Simulation summary

Q: What does HSE06 give for RbCaNbS4 (P21/m)?
A: The theoretical bandgap energy is 2.96 eV.

Task: estimate the r²SCAN result for InTaO4 (Cmmm).
Answer: theoretical bandgap energy 3.05 eV

Task: estimate the HISS result for a (100)-oriented surface of Ca2ZrO4 (Pbam) (slab thickness = 8.5 Å).
Answer: theoretical bandgap energy 4.14 eV

Task: estimate the HSE06 result for C17H12BrClN2O (P-1).
Answer: theoretical bandgap energy 3.49 eV

Q: What does r²SCAN give for Lu3Mg2VS8 (R-3m)?
A: The theoretical bandgap energy is 0.68 eV.

Task: estimate the LDA result for tetragonal CaWO4 ((001)-plane biaxial strain: +1.5%, cell clamped out of plane).
Answer: theoretical bandgap energy 3.94 eV

Q: What does r²SCAN give for Sc2Pt5Si3 (Cmc21)?
A: The theoretical bandgap energy is 0.00 eV.

Task: estimate the HSEsol result for AlB2PAs2 (Imm2) (+3.6% strain applied along the [010] axis).
Answer: theoretical bandgap energy 1.13 eV